Calculations on HfSe₂ (hafnium diselenide) in No. 166 with r2SCAN+rVV10 and r2SCAN yield a strongest infrared line of 101 cm-1, a strongest infrared line's intensity of 1095 km/mol, a total infrared intensity of 1131 km/mol and a highest polar longitudinal frequency of 231 cm-1. Calculations on Mo₂CrTe₆ in No. 12 with r2SCAN+rVV10 yield an exfoliation energy of 22.2 meV/Å², an exfoliation energy of 87 meV/atom, an exfoliation energy without relaxing the layer of 28.5 meV/Å², a layer states at Fermi level of 0.24 per eV per atom and a layer work function of 4.96 eV. Calculations on a (011̄2)-oriented RhFeSr₃O₆ surface in No. 167 with r²SCAN (remark: may be polar) yield a surface energy of 1.4 J/m². Calculations on CrCeP₂N₆ in No. 15 with r²SCAN yield a mean Bader basin volume (Ce) of 15.5 Å³, a mean Bader basin volume (Cr) of 7.4 Å³, a mean Bader basin volume (P) of 3.4 Å³ and a mean Bader basin volume (N) of 12.7 Å³.